Simulation summary

crystal; space group; theory; result
CoHgMn6O12; R-3; PBE+U; cell volume (hexagonal axes, 60 atoms) 627.6 Å³
CaPb2S3; P-3m1; r²SCAN+SOC; "unit-cell volume (Z = 1) 153.3 Å³; volume per atom 25.54 Å³"
Pb2SSeSn2Te2; Pm; rev-vdW-DF2; cell volume (8 atoms) 258.8 Å³
Ge3N4; I-43d; PBE; "cell volume (28 atoms) 328.1 Å³; volume per atom 11.72 Å³"
Se5Sn2Sr; Pbam; r²SCAN+rVV10; conventional cell volume (Z = 4) 896.3 Å³
AgLa2Pt4Si3; P-4m2; r²SCAN; cell volume (10 atoms) 189.9 Å³
CMoNTi; R3m; r²SCAN; "cell volume V (hexagonal axes) 120.0 Å³; number of atoms in the cell 12"
Al2As3In2P; R3m; PET-MAD-S 1.6 (machine-learned potential); "conventional cell volume (hexagonal axes, 24 atoms) 598.3 Å³; volume per atom 24.93 Å³"
F2NpO2; R-3m; r²SCAN+rVV10; unit cell volume (hexagonal axes, 15 atoms) 223.6 Å³
Na2O4PbTi; P4/nmm; r²SCAN; "cell volume V 253.0 Å³; number of formula units Z 2; volume per atom 15.81 Å³"
Al3Mo2Sr3; Amm2; r²SCAN; "unit-cell volume 4830 Å³; number of formula units Z 20"
CaO6PbS; P312; MACE-MPA-0+D3(BJ) (machine-learned potential); volume of the unit cell (Z = 1) 113.9 Å³
FeMn2NaO6; Pnma; PBE0; "unit cell volume 800.8 Å³; number of atoms in the cell 80"
CN2Ta4; I-4m2; PET-OMat-S (machine-learned potential); cell volume (Z = 2) 169.9 Å³
Ni5Sb2; C2/m; r²SCAN; "conventional cell volume 372.1 Å³; number of formula units Z 4; volume per atom 13.29 Å³"
Ru2Pt; I4/mmm; r²SCAN+rVV10; "conventional cell volume 83.86 Å³; number of formula units Z 2; volume per atom 13.98 Å³"